Calculated properties

At the DFT (PBEsol) level, Zn2CuY3 (space group #123) shows a unit cell volume (Z = 1) of 127.3 Å³.
At the r²SCAN+D4 level, SeOClF (space group #4) shows a unit cell volume (16 atoms) of 317.0 Å³ and a volume per atom of 19.81 Å³.
According to PBEsol+D3(BJ), Ga2ZnS4 (space group #111) has a unit cell volume (Z = 1) of 138.1 Å³.
At the DFT (r2SCAN) level, IrW (space group #141) shows a unit cell volume (Z = 4) of 119.7 Å³ and a volume per atom of 14.97 Å³.